Calculated properties

zinc vanadium oxide ZnV$_{2}$O$_{6}$ [C2] by r2SCAN+rVV10 => net moment 0.0 μB per atom
sodium iron oxide Na$_{3}$Fe$_{4}$O$_{8}$ [P$\bar{4}$] by r2SCAN+U => net moment 0.1 μB per atom
silver fluoride AgF$_{3}$ [P6$_{1}$22] by DFT-r2SCAN => net moment 0.0 μB per atom
calcium tin selenide Ca$_{3}$SnSe$_{4}$ [P4/mmm] by r2SCAN+rVV10 => net moment 0.0 μB per atom